Calculated properties

| Formula | Space group | Functional | Result |
|---|---|---|---|
| La4TaAs2Te | P2/m | DFT (r2SCAN) | density ρ 6.837 g/cm^3; average nearest-neighbor distance 3.008 Å; a 7.699 Å; unit-cell parameter b 4.296 Å; cell length c 7.792 Å; lattice parameter β (conventional cell) 107.1 ° |
| CaAu2SiTe4 | I222 | r2SCAN+rVV10 | density ρ 6.60 g/cm^3 |
| Ni6SbSe2 | #107 | DFT (r2SCAN) | density ρ 8.38 g/cm^3 |
| SrNiC2 | #76 | DFT (r2SCAN) | density ρ 5.11 g/cm^3; energy above the lowest-energy combination of other phases -56 meV atom⁻¹; atomization energy per atom 5.62 eV per atom |